PBE+D3(BJ) run on TiSnS4 (C2/m) finished: cell volume = 245.4 Å³, number of formula units Z = 2
DFT (PBEsol) run on rutile SnO2 (P42/mnm, no. 136) finished: cell volume = 73.13 Å³, number of atoms in the cell = 6, volume per atom = 12.19 Å³
BLYP run on trigonal In2GaN3 (P-3m1, no. 164) finished: cell volume = 75.06 Å³, number of atoms in the cell = 6
r²SCAN0 run on rhombohedral Rb3YBr6 (R3, no. 146) finished: cell volume (hexagonal axes, 30 atoms) = 1241 Å³
r2SCAN meta-GGA run on orthorhombic Mg5S3Se2 (Immm, no. 71) finished: cell volume = 374.9 Å³, number of formula units Z = 2
r²SCAN+D3(BJ) run on InAl7N5P3 (Pm) finished: cell volume = 226.3 Å³, number of atoms in the cell = 16
DFT (PBEsol) run on hcp Sn finished: cell volume = 52.53 Å³, number of atoms in the cell = 2, volume per atom = 26.26 Å³
r2SCAN meta-GGA run on Ga2ZrSe2S2 (R3m) finished: cell volume (hexagonal axes, Z = 3) = 521.4 Å³
r2SCAN meta-GGA run on YOF (P4/nmm) finished: cell volume = 69.86 Å³, number of atoms in the cell = 6
r2SCAN meta-GGA run on tetragonal ThMgSbN (P4/nmm, no. 129) finished: cell volume (8 atoms) = 179.7 Å³, volume per atom = 22.46 Å³
DFT (PBEsol) run on rhombohedral ordered Hg0.5Zn0.5Se0.5Te0.5 (R3m, no. 160) finished: cell volume (hexagonal axes) = 340.2 Å³, number of atoms in the cell = 12
r2SCAN meta-GGA run on orthorhombic Sr2ZnAs2 (Ibam, no. 72) finished: cell volume (Z = 4) = 538.8 Å³, volume per atom = 26.94 Å³